Calculated properties

Q: What does r2SCAN+rVV10 give for Br2 N2 V1 (space group Immm)?
A: The magnetic moment is 0.00 Bohr magnetons per atom.

Q: What does r2SCAN+rVV10 give for I1 Si1 Y1 (space group P-3m1)?
A: The magnetic moment is 0.00 Bohr magnetons per atom.

Task: estimate the DFT (PBEsol) result for Ga1 La1 O1 Si1 (space group P4/nmm).
Answer: magnetic moment 0.00 Bohr magnetons per atom

Q: What does r2SCAN+rVV10 give for CsPO3 (space group Pbcm)?
A: The magnetic moment is 0.00 Bohr magnetons per atom.

Task: estimate the r2SCAN meta-GGA result for LiBeCl3 (space group C2).
Answer: magnetic moment 0.00 Bohr magnetons per atom

Q: What does r2SCAN meta-GGA give for LaNi2Sn2 (space group P4/nmm)?
A: The magnetic moment is 0.00 Bohr magnetons per atom.

Q: What does r2SCAN+D4 give for As1 Cl3 Ge1 H4 (space group P1)?
A: The magnetic moment is 0.00 Bohr magnetons per atom.

Q: What does DFT (PBEsol) give for Au2 In4 Np2 Y3 (space group Pbam)?
A: The magnetic moment is 0.00 Bohr magnetons per atom.

Q: What does r2SCAN meta-GGA give for Pb1 Th1 (space group Cmcm)?
A: The magnetic moment is 0.00 Bohr magnetons per atom.

Task: estimate the DFT (PBEsol) result for Co1 Hf1 Ni1 Si2 (100) (space group I-4m2) (d_slab = 5.6 Å).
Answer: magnetic moment 0.03 Bohr magnetons per atom

Task: estimate the DFT (PBE) result for Cl6 Lu1 Rb3 (space group R-3).
Answer: magnetic moment 0.00 Bohr magnetons per atom

Task: estimate the r2SCAN meta-GGA result for CaPtSb (space group Pnma).
Answer: magnetic moment 0.00 Bohr magnetons per atom

Q: What does DFT (PBE) give for Mn3Al (space group Pm-3n)?
A: The magnetic moment is 0.00 Bohr magnetons per atom.

Q: What does r2SCAN meta-GGA give for Mn1 O6 Ru1 Y1 (space group P-31c)?
A: The magnetic moment is 0.00 Bohr magnetons per atom.

Q: What does r2SCAN meta-GGA give for LuBe2 (space group Fd-3m)?
A: The magnetic moment is 0.00 Bohr magnetons per atom.

Q: What does r2SCAN meta-GGA give for Sr5(PO4)3F (space group P63/m)?
A: The magnetic moment is 0.00 Bohr magnetons per atom.